First-principles data

trigonal LiRu [P-3m1, #164] was studied in r2SCAN, where its V/N equals 15 Å³/atom.
triclinic NaLiH2Se2 [P1, #1] was studied in r2SCAN, where its static ε_r equals 5.
Within r2SCAN, orthorhombic Zr2CuSi4 [Cmcm, #63] is found to have a ħω_p (r²SCAN) of 3.41 eV, a line resistivity at 8 nm linewidth and 300 K (square cross-section, r2SCAN) of 40.2 μΩ-cm, a r2SCAN electron-phonon resistivity at 77 K in the Ziman approximation of 2.28 μΩ-cm, a τ_Drude (300 K, r2SCAN) of 15.9 fs, a temperature coefficient of resistivity (TCR) due to electron-phonon scattering at 300 K, calculated with r2SCAN of 0.407 % per K and a ratio of the largest to the smallest principal resistivity calculated with r2SCAN of 3.61.
a film of I-4 ZnAl2Te4(100) on C2/m Ga2O3(100) was studied in r2SCAN+rVV10, where its interface separation energy equals 0.19 J/m2, its smallest cross-interface atomic separation equals 3.16 Å and its interface dipole equals -0.32 eV.
Within r2SCAN + SOC, AgAlSnSe4 [I-4] is found to have a Seebeck coefficient S_a of the undoped material at 900 K of -689 μV/K and a c-axis Seebeck coefficient α_c (undoped, T = 900 K) of -617 μV/K.
InSbTe2 [R3m] was studied in r2SCAN+rVV10, where its electric field gradient V_zz at In equals -3.00 ×10²¹ V/m², its In quadrupolar asymmetry parameter η_Q equals 0.00, its magnitude of the In quadrupole coupling constant equals 56.0 MHz, its frequency of the uppermost In NQR line equals 9.33 MHz, its electric field gradient V_zz at Sb equals 0.42 ×10²¹ V/m² and its Sb quadrupolar asymmetry parameter η_Q equals 0.00.
Within strained cells' levels (r2SCAN, without spin-orbit coupling), tetragonal NaCu2AsSe4 [I-42m, #121] (temperature: 600, bands: hse06, carriers: holes, doping: 19) is found to have a deformation potential constant for holes of 1.8 eV.
Within r2SCAN, Ag3Au2Zn3 [Pmmm] is found to have a density of states at the Fermi energy including spin-orbit interaction of 0.26 per eV per atom.
Hg substituting for In (next to 4 Ga and 8 In) in In6GaBi [P4/mmm] (1 in 24) was studied in PBEsol (remark: doubtful), where its ΔE_sub equals -0.2 eV.
Within r2SCAN+rVV10 with HSE06 band edges, a cadmium-on-tellurium antisite in cubic Cd3BeTe4 [P-43m, #215] is found to have a (-/2-) CTL above the VBM of 1.97 eV and a (-/2-) CTL below the CBM of 0.13 eV.
Within PET-OMat-S (machine-learned potential), monoclinic HfTi2N3 [C2/m, #12] ((010) biaxial strain, ε_∥ = +1%, ε_⊥ = 0) is found to have a strain-induced change in total energy of 3.771 meV per atom and a half-trace of the in-plane stress tensor (compression negative) of 5.638 GPa.
monoclinic Zn3PI3 [Pm, #6] was studied in r2SCAN+rVV10, where its electric field gradient V_zz at P equals 0.73 ×10²¹ V/m² and its P quadrupolar asymmetry parameter η_Q equals 0.09.
Within r2SCAN, InTa2Se4 [P-6m2] is found to have a net magnetic moment μ of 0.0 μ_B/atom.
Within PET-MAD-S 1.6 (machine-learned potential), rhombohedral Ca2Pt3Si [R-3m, #166] is found to have a Hill shear modulus of 63.30 GPa, an isotropic Young's modulus in the Voigt–Reuss–Hill (VRH) scheme of 161.7 GPa, a C11 of 230.5 GPa, a C12 of 63.76 GPa, a C13 of 66.35 GPa and a C33 of 235.2 GPa.
Within r2SCAN+rVV10, trigonal MgPuI6 [P-31m, #162] is found to have an E_f of -1.1 eV/atom.
Within r2SCAN, hexagonal Ba2IrO6 [P6_3mc, #186] is found to have an elastic constant C11 of 129 GPa, an elastic constant C12 of 59.1 GPa, an elastic constant C13 of 50.8 GPa, an elastic constant C33 of 107 GPa and an elastic constant C44 of 29.4 GPa.